DFT results

When Nb₂Si₄Ti₃ (space group P2₁/c, No. 14) is calculated with r²SCAN, the colour parameter L* is 76, the CIELAB a* is 3, the CIE b* is 5 and the CIE 1976 a,b chroma is 6.
When LiRuSiTa (space group F-43m, No. 216) is calculated with GGA-PBEsol, the formation energy is -0.52 eV per atom.
When La₃O₆Ti (space group P2₁/c, No. 14) is calculated with r2SCAN+U, the ρ is 6.24 g/cm3 and the E_hull (compound itself excluded from the hull) is 109 meV atom⁻¹.
We ran PBE+D3 on CeCoIn₅ (space group P4/mmm, No. 123) and found that its lattice constant a is 4.579 angstrom and its lattice constant c is 7.463 angstrom. In the lab, it shows a = 4.613, c = 7.551 Å (tetragonal).
When hole carriers in Cu₂HfTe₃ (space group C2/m, No. 12) is calculated with r2SCAN + spin-orbit coupling (remark: The undoped crystal's own electrons and holes change the coefficient by 10 μV/K or more up to 10¹⁹ per cm³ at 300 K, up to 10¹⁹ at 600 K and up to 10²⁰ at 900 K, and the second set's often at heavier doping and lower temperature too. Those values, of which some even have their sign reversed, hang on the gap, and on giving electrons and holes the same relaxation time. r2SCAN usually makes a gap too narrow. HSE06 gives these bands a gap of 0.41 eV), the maximum S²σ/τ at room temperature is 3.2 ×10¹⁰ W/(m K² s), the maximum S²σ/τ at 600 K is 7.5 ×10¹⁰ W/(m K² s) and the maximum S²σ/τ at 900 K is 15 ×10¹⁰ W/(m K² s).
When CdPb₃SSe₃ (space group Imm2, No. 44) is calculated with rVV10, the mean atomic volume is 28.2 Å^3/atom.
When HfV3O9 (space group Cc) is calculated with r2SCAN+U and HSE06 (remark: signs depend on the cell's orientation), the piezoelectric stress coefficient e31 is -0.14 C m⁻², the piezoelectric stress coefficient e32 is -0.17 C m⁻², the piezoelectric stress coefficient e33 is 0.01 C m⁻² and the piezoelectric stress coefficient e35 is 0.02 C m⁻².
We ran r2SCAN + spin-orbit coupling on CaCd₂P₂ (space group P-3m1, No. 164) and found that its undoped electrical conductivity over relaxation time at 900 K is 0.0019 ×10¹⁸ per Ω m s.